Calculated properties

Task: estimate the SevenNet-l3i5 (machine-learned potential) result for tetragonal Co2 Ru3 Si10 (space group I4/mmm) (remark: doubtful: it relaxed to a cell whose proportions differ from the given one's by over 8%).
Answer: volume of the conventional unit cell 418.9 Å³ and number of atoms in the cell 30

Q: What does DFT (PBEsol) give for hexagonal Co1 Ge2 Ir1 Mn2 (space group P-6m2)?
A: The volume of the conventional unit cell is 77.04 Å³, the number of formula units Z is 1 and the volume per atom is 12.84 Å³.

Q: What does r2SCAN meta-GGA give for Sc5HfIr12Al6 (space group P-3m1)?
A: The volume of the conventional unit cell (Z = 1) is 360.7 Å³.

Task: estimate the MS-PBEl result for triclinic Cd2 Ge1 P1 Sb3 Sn1 (space group P1).
Answer: volume of the conventional unit cell 247.5 Å³ and number of atoms in the cell 8

Q: What does r2SCAN meta-GGA give for orthorhombic Ba5 Sr6 (space group Immm)?
A: The volume of the conventional unit cell (Z = 2) is 1387 Å³.

Task: estimate the PBE0 result for Heusler Co2FeSi.
Answer: volume of the conventional unit cell 176.8 Å³, number of formula units Z 4 and volume per atom 11.05 Å³

Q: What does DFT (PBEsol) give for Na2PdH6 (space group Fm-3m)?
A: The volume of the conventional unit cell (36 atoms) is 378.0 Å³ and the volume per atom is 10.50 Å³.

Task: estimate the r2SCAN meta-GGA result for cubic As1 Mo3 (space group Pm-3n).
Answer: volume of the conventional unit cell (8 atoms) 120.6 Å³

Q: What does LAK give for half-Heusler HfNiSn (space group F-43m)?
A: The volume of the conventional unit cell is 234.0 Å³ and the number of formula units Z is 4.

Task: estimate the r2SCAN meta-GGA result for NiAu2Sn4 (space group C2/m).
Answer: volume of the conventional unit cell 305.6 Å³ and number of atoms in the cell 14

Task: estimate the r²SCAN+rVV10 result for Re2O5(SO4)2 (space group Pbcm).
Answer: volume of the conventional unit cell (Z = 4) 852.0 Å³

Q: What does HSE06 hybrid DFT give for rhombohedral Cs4 Ge4 O6 S3 Se1 (space group R3m)?
A: The volume of the conventional unit cell (hexagonal axes, 54 atoms) is 1694 Å³.

Q: What does r2SCAN meta-GGA give for monoclinic Ba4 Cu1 Ni1 O12 Ti2 (space group Cm)?
A: The volume of the conventional unit cell (Z = 2) is 520.8 Å³.

Q: What does DFT (PBEsol) give for CdHg5S4Te2 (space group P3m1)?
A: The volume of the conventional unit cell (Z = 1) is 337.0 Å³.

Q: What does vdW-DF-C09 give for Ba3Al2Sn2 (space group Immm)?
A: The volume of the conventional unit cell is 484.9 Å³ and the number of atoms in the cell is 14.

Q: What does r²SCAN+rVV10 give for orthorhombic Ba1 Co1 S2 (space group Cmcm)?
A: The volume of the conventional unit cell (16 atoms) is 373.4 Å³ and the volume per atom is 23.34 Å³.

Q: What does vdW-DF-cx give for wurtzite mercury(II) sulfide (space group P6_3mc)?
A: The volume of the conventional unit cell is 104.5 Å³ and the number of atoms in the cell is 4.

Q: What does r²SCAN+rVV10 give for Na2CaHg (space group P4mm)?
A: The volume of the conventional unit cell is 251.7 Å³ and the number of formula units Z is 2.

Q: What does MACE-MPA-0 (machine-learned potential) give for hexagonal titanium monosulphide (TiS) (space group P-6m2)?
A: The volume of the conventional unit cell (2 atoms) is 29.93 Å³ and the volume per atom is 14.96 Å³.

Task: estimate the BEEF-vdW result for rhombohedral In2 Mg3 Pt2 (space group R-3m).
Answer: volume of the conventional unit cell (hexagonal axes, 21 atoms) 419.5 Å³

Q: What does MACE-MPA-0 (machine-learned potential) give for CdMg2ZnO4 (space group Pm)?
A: The volume of the conventional unit cell is 106.6 Å³ and the number of formula units Z is 1.

Q: What does DFT-LDA give for trigonal C4 Si3 Ta1 (space group P3m1)?
A: The volume of the conventional unit cell is 88.84 Å³, the number of atoms in the cell is 8 and the volume per atom is 11.11 Å³.

Q: What does DFT (PBEsol) give for rock-salt lutetium monosulfide (space group Fm-3m)?
A: The volume of the conventional unit cell is 149.5 Å³, the number of atoms in the cell is 8 and the volume per atom is 18.68 Å³.

Q: What does DFT (PBEsol) give for tetragonal N4 Nb2 Ta1 Ti1 (space group P4mm)?
A: The volume of the conventional unit cell is 81.89 Å³ and the number of atoms in the cell is 8.

Q: What does r²SCAN+rVV10 give for orthorhombic Al3 Ca1 Pd3 Y2 (space group Amm2)?
A: The volume of the conventional unit cell (Z = 2) is 355.9 Å³.

Q: What does DFT (PBEsol) give for hexagonal Ca1 Si8 Y3 (space group P6/mmm)?
A: The volume of the conventional unit cell is 226.0 Å³ and the number of atoms in the cell is 12.

Q: What does DFT (PBEsol) give for Fe2Pt2CuNi2 (space group C2/m)?
A: The volume of the conventional unit cell (14 atoms) is 171.6 Å³.

Q: What does AM05 give for orthorhombic F10 Hf1 Sr3 (space group Pmmm)?
A: The volume of the conventional unit cell is 184.4 Å³ and the number of formula units Z is 1.

Task: estimate the HISS result for Sn4ZnTe5 (space group I4).
Answer: volume of the conventional unit cell (20 atoms) 622.0 Å³

Task: estimate the DFT-LDA result for monoclinic Ag2 Hg1 Se3 Si1 Te1 (space group Cm).
Answer: volume of the conventional unit cell 412.0 Å³ and number of formula units Z 2

Q: What does DFT (PBEsol) give for Rb2CaZn2S4 (space group C2/m)?
A: The volume of the conventional unit cell is 437.2 Å³ and the number of atoms in the cell is 18.

Q: What does r²SCAN+rVV10 give for tetragonal Br2 Cl1 Rb1 (space group P4mm)?
A: The volume of the conventional unit cell is 152.4 Å³ and the number of atoms in the cell is 4.